Calculated properties

Formula & Space group & Method & Remark & Magnetic moment [μB/formula unit] \\
\hline
MgZrTe2I2 & P-3m1, no. 164 & r²SCAN+D4 & - & 0.00 \\
AuInSe2 & R-3m, no. 166 & r2SCAN & - & 0.00 \\
K2Te5 & Cmce, no. 64 & r²SCAN+rVV10 & - & 0.00 \\
La5Bi3I & P63/mcm & PBE & - & 0.00 \\
KHf3Pd5 & P4/nmm, no. 129 & r²SCAN+rVV10 & - & 0.00 \\
Cu3Co4Ni5 & Pmm2, no. 25 & LAK & another spin order may be lower & 11.14 \\
hexagonal strontium manganite & P63/mmc, no. 194 & r²SCANh & - & 0.00 \\
SmErRh2Ga4 & Amm2, no. 38 & r2SCAN & 4f moments left out & 0.00 \\
TaMnCoAl & F-43m & r2SCAN & - & 0.00 \\
Ba4Sc2Ti2O11 & P4/mmm, no. 123 & r2SCAN & - & 0.00 \\
Cd4In2Te7 & C2, no. 5 & HSEsol & - & 0.00 \\
FeCo2Pd3 & Cm, no. 8 & PBEsol & another spin order may be lower & 7.55 \\
CoAgAl2 & P4/mmm, no. 123 & LDA & - & 0.34 \\
BaCo2F6 & P-31m, no. 162 & rSCAN & - & 6.00 \\
cadmium metatantalate (CdTa2O6) & P-31m, no. 162 & r2SCAN & - & 0.00 \\
MnNi6Al & P4/mmm & PBE & - & 5.24 \\
SrLa3SbSe4 & R3, no. 146 & r2SCAN & - & 0.00 \\
UGeSe & I4/mmm & r2SCAN & - & 0.00 \\
EuRuGa2 & Cmcm & r2SCAN & - & 6.86 \\
Tl4SiS4 & I-4, no. 82 & PBE & - & 0.00 \\
Ta5C4Sb2 & R-3m & r2SCAN & - & 0.00 \\
Fe2Rh2Pd3 & R3m & PBEsol & another spin order may be lower & 6.61 \\
FeCSe3 & R-3c, no. 167 & PBE & another spin order may be lower & 1.57 \\
Hg2Te & R3m, no. 160 & r²SCAN+rVV10 & - & 0.00 \\
Ce2NiCu & Fm-3m, no. 225 & r2SCAN & - & 0.00 \\
Ba4Pd3As3 & Amm2 & r2SCAN & - & 0.00 \\
CdCr2Te4 & Fd-3m, no. 227 & PBEsol & - & 5.97 \\
Fe11O12 & P-1 & r²SCAN+U & - & 0.00 \\
ferrous oxide (FeO) & P-4m2, no. 115 & r²SCAN+U & - & 0.00 \\
PrPd2H2 & P6/mmm, no. 191 & r2SCAN & 4f moments left out & 0.00 \\
CoRhAl2 & P4/mmm & r2SCAN & - & 0.00 \\
Zr2Co & I4/mcm, no. 140 & r²SCANh & in its own antiferromagnetic order & 0.00 \\